{"formula": "LiEu4Ti3O12", "sg": "P-1", "xc": "DFT (r2SCAN)", "5d-projected local density of states at the Fermi level per eV per europium atom": 0.021, "4f-projected local density of states at the Fermi level per eV per europium atom": 3.16, "3d-projected local density of states at the Fermi level per eV per titanium atom": 0.034, "2p-projected local density of states at the Fermi level per eV per oxygen atom": 0.072}
{"formula": "Ca3Au8Ge3", "sg": "C2/m", "xc": "DFT (r2SCAN)", "3d-projected local density of states at the Fermi level per eV per calcium atom": 0.32, "5d-projected local density of states at the Fermi level per eV per gold atom": 0.10, "4s-projected local density of states at the Fermi level per eV per germanium atom": 0.067, "4p-projected local density of states at the Fermi level per eV per germanium atom": 0.58}